DFT results

Calculations on Sc2AsN in P4/mmm with r2SCAN meta-GGA (remark: doubtful: the cell and its end members may not have kept one structure) yield a mixing enthalpy with respect to Fm-3m ScN and Fm-3m ScAs of 569.3 meV/atom.